Simulation summary

Ta6VMo (space group I4/mmm) by r²SCAN (remark: metallic, and in good metals electrons carry most of the heat) => B/G 2.72, longitudinal acoustic velocity 4.48 km s⁻¹, vt 2.22 km s⁻¹, Debye-averaged speed of sound 2.49 km s⁻¹, T_Debye 287 K, κ_min 0.74 W/(m K)